Computed values

Within r2SCAN+rVV10, Rb2TiI4Br2 (space group C2/m) is found to have a mean electron effective mass of 2.90 m_e.
Nb4AuC2Se (space group P-6m2) was studied in r2SCAN, where its mean Bader charge (Nb) equals 1.50 e, its mean Bader charge (Au) equals -1.11 e, its mean Bader charge (C) equals -1.90 e and its mean Bader charge (Se) equals -1.10 e.
Within r2SCAN, SrTiV2O8 (space group C2/m) is found to have a hole mass (along b) of 1.3 m_e, a hole mass (at 14° from [10−1]) of 2.7 m_e and a hole mass (at 4° from [101]) of 9.3 m_e.
Within r2SCAN+rVV10 with HSE06 band edges, the P vacancy in Sr3AlP3 (space group Cmce) (at (x, y, z) = (0.16, 0.2, 0.62), Wyckoff 16g) (remark: further charges may be stable) is found to have an emission width at 300 K (electron capture at charge +2) of 0.36 eV.
Within r2SCAN, Sr2Zn3AlSn4 (space group P-4m2) is found to have a unscreened plasma energy of free electrons of 4.75 eV, a least unscreened plasma energy over polarisations of 0.83 eV, a lowest plasmon of 12.37 eV, a sunlight absorbed by an opaque piece of 40 %, a daylight through a 10 nm film of 17 % and a width of hyperbolic range of 0.76 eV.
Rb2CdSiSe4 (space group I-42m) was studied in r2SCAN+rVV10, where its formation energy equals -1.03 eV/atom.
Within r2SCAN, Ca4YIn5 (space group P4/mmm) is found to have an electrons per atom (filled shells, Y 4d) of 2.1, a band centre from the Fermi level (filled shells, Y 4d) of -2.00 eV, an electrons per atom (filled shells, In 5s) of 1.5, a band centre from the Fermi level (filled shells, In 5s) of -5.41 eV, an electrons per atom (filled shells, In 5p) of 2.6 and a band centre from the Fermi level (filled shells, In 5p) of -1.71 eV.
A15 Ta was studied in r2SCAN, where its permittivity at 633 nm (ε1) equals -4.9 and its permittivity at 633 nm (ε2) equals 23.